Task: estimate the r2SCAN+rVV10, harmonic result for Bi2LaO3 in P-3m1, no. 164.
Answer: ratio of the lowest phonon gap's upper edge to its lower (1 if there is no gap) by r2SCAN 1.14, zero-point energy by r2SCAN 41.1 meV per atom and vibrational entropy at 298 K by r2SCAN 193.8 J/(mol K)

Task: estimate the r2SCAN+rVV10, harmonic result for GaSe in C2/m.
Answer: ratio of the lowest phonon gap's upper edge to its lower (1 if there is no gap) by r2SCAN 1.1, zero-point energy by r2SCAN 30.1 meV per atom and vibrational entropy at 298 K by r2SCAN 71.0 J/(mol K)
When GaSe (phase not stated) is measured, the standard entropy is 16.8 cal/(mol K) (298 K).

Task: estimate the r2SCAN+rVV10, harmonic result for ordered Cd0.75Zn0.25Se in I-42m, no. 121.
Answer: ratio of the lowest phonon gap's upper edge to its lower (1 if there is no gap) by r2SCAN 1.09, zero-point energy by r2SCAN 24.4 meV per atom and vibrational entropy at 298 K by r2SCAN 82.4 J/(mol K)

Q: What does r2SCAN, harmonic give for AlCu4Li2Si in P4/mmm, no. 123?
A: The ratio of the lowest phonon gap's upper edge to its lower (1 if there is no gap) by r2SCAN is 1.58, the zero-point energy by r2SCAN is 45.0 meV per atom and the vibrational entropy at 298 K by r2SCAN is 216.8 J/(mol K).

Task: estimate the r2SCAN+rVV10, harmonic result for Lu2HgS4 in P-1.
Answer: ratio of the lowest phonon gap's upper edge to its lower (1 if there is no gap) by r2SCAN 1.18, zero-point energy by r2SCAN 33.5 meV per atom and vibrational entropy at 298 K by r2SCAN 248.5 J/(mol K)

Q: What does r2SCAN, harmonic give for BeKH3 in R3m, no. 160?
A: The ratio of the lowest phonon gap's upper edge to its lower (1 if there is no gap) by r2SCAN is 1.24, the zero-point energy by r2SCAN is 127.6 meV per atom, the vibrational entropy at 298 K by r2SCAN is 87.0 J/(mol K) and the harmonic heat capacity at 298 K by r2SCAN is 72.0 J/(mol K).

Q: What does r2SCAN, harmonic give for PtLa2BaO5 in P4/mbm, no. 127 (element: Ba)?
A: The ratio of the lowest phonon gap's upper edge to its lower (1 if there is no gap) by r2SCAN is 1.27, the zero-point energy by r2SCAN is 47.5 meV per atom, the vibrational entropy at 298 K by r2SCAN is 252.9 J/(mol K), the mean frequency of Ba's vibrations by r2SCAN is 81 cm⁻¹, the mean force constant of Ba by r2SCAN is 64 N/m and the root-mean-square displacement of Ba along one axis at 0 K by r2SCAN is 0.041 Å.

Task: estimate the r2SCAN, harmonic result for MoFeLi3O5 in P-1, no. 2.
Answer: ratio of the lowest phonon gap's upper edge to its lower (1 if there is no gap) by r2SCAN 1.02, zero-point energy by r2SCAN 66.3 meV per atom and vibrational entropy at 298 K by r2SCAN 170 J/(mol K)

Q: What does r2SCAN+rVV10, harmonic give for Al2ZnGeN4 in I-4, no. 82 (element: Ge)?
A: The ratio of the lowest phonon gap's upper edge to its lower (1 if there is no gap) by r2SCAN is 1.08, the zero-point energy by r2SCAN is 88.7 meV per atom, the vibrational entropy at 298 K by r2SCAN is 104.8 J/(mol K), the mean frequency of Ge's vibrations by r2SCAN is 280 cm⁻¹, the mean force constant of Ge by r2SCAN is 438 N/m and the root-mean-square displacement of Ge along one axis at 0 K by r2SCAN is 0.0324 Å.

Q: What does r2SCAN, harmonic give for Al2LuSi2 in P-3m1, no. 164?
A: The ratio of the lowest phonon gap's upper edge to its lower (1 if there is no gap) by r2SCAN is 1.3, the zero-point energy by r2SCAN is 44.5 meV per atom, the vibrational entropy at 298 K by r2SCAN is 133.5 J/(mol K) and the harmonic heat capacity at 298 K by r2SCAN is 109.5 J/(mol K).

Task: estimate the r2SCAN, harmonic result for Sc3BN in P3m1, no. 156.
Answer: ratio of the lowest phonon gap's upper edge to its lower (1 if there is no gap) by r2SCAN 1.06, zero-point energy by r2SCAN 57.8 meV per atom and vibrational entropy at 298 K by r2SCAN 98.5 J/(mol K)

Task: estimate the r2SCAN, harmonic result for NaZnP in P-6m2 (element: Na).
Answer: ratio of the lowest phonon gap's upper edge to its lower (1 if there is no gap) by r2SCAN 1.48, zero-point energy by r2SCAN 33.0 meV per atom, vibrational entropy at 298 K by r2SCAN 102.0 J/(mol K), harmonic heat capacity at 298 K by r2SCAN 69.3 J/(mol K), mean frequency of Na's vibrations by r2SCAN 128 cm⁻¹ and root-mean-square displacement of Na along one axis at 298 K by r2SCAN 0.159 Å

Q: What does r2SCAN+rVV10, harmonic give for AgNa2KBr4 in I-4m2, no. 119 (element: Ag)?
A: The ratio of the lowest phonon gap's upper edge to its lower (1 if there is no gap) by r2SCAN is 1.07, the zero-point energy by r2SCAN is 18.4 meV per atom, the vibrational entropy at 298 K by r2SCAN is 381.6 J/(mol K), the mean frequency of Ag's vibrations by r2SCAN is 48 cm⁻¹, the mean force constant of Ag by r2SCAN is 19 N/m and the root-mean-square displacement of Ag along one axis at 0 K by r2SCAN is 0.0634 Å.

Task: estimate the r2SCAN, harmonic result for BiSr3RbO6 in R-3c, no. 167 (element: Sr).
Answer: ratio of the lowest phonon gap's upper edge to its lower (1 if there is no gap) by r2SCAN 1, zero-point energy by r2SCAN 45.7 meV per atom, vibrational entropy at 298 K by r2SCAN 307 J/(mol K), mean frequency of Sr's vibrations by r2SCAN 122 cm⁻¹, mean force constant of Sr by r2SCAN 94 N/m and root-mean-square displacement of Sr along one axis at 0 K by r2SCAN 0.0439 Å

Task: estimate the r2SCAN, harmonic result for cubic rhenium(VI) oxide (ReO3) (at: M).
Answer: ratio of the lowest phonon gap's upper edge to its lower (1 if there is no gap) by r2SCAN 1.25, zero-point energy by r2SCAN 77.7 meV per atom, vibrational entropy at 298 K by r2SCAN 65.6 J/(mol K) and lowest phonon at M (negative if imaginary) by r2SCAN 48 cm⁻¹
Experimentally, it has a standard entropy of 69.3 J/(mol K) (298 K).

Q: What does r2SCAN, harmonic give for diantimony trisulfide (Sb2S3) in I-43d, no. 220?
A: The ratio of the lowest phonon gap's upper edge to its lower (1 if there is no gap) by r2SCAN is 1.35, the zero-point energy by r2SCAN is 31.6 meV per atom and the vibrational entropy at 298 K by r2SCAN is 199.0 J/(mol K).
Experiment gives Sb2S3 (stibnite, Pnma) a standard entropy of 182 J/(mol K) (298.15 K).